{"formula": "TiTaMo4", "sg": "Cmmm, orthorhombic", "xc": "HSE12s", "cell volume V (Z = 2) [Å³]": 189.4}
{"formula": "ScZrMn17", "sg": "P1, triclinic", "xc": "DFT (r2SCAN)", "cell volume V (19 atoms) [Å³]": 293.9, "volume per atom [Å³]": 15.47}